* Mg<sub>3</sub>Ta<sub>3</sub>Au<sub>4</sub> (P4/mmm): r2SCAN volume of the conventional unit cell 177.4 Å³, number of formula units Z 1, volume per atom 17.74 Å³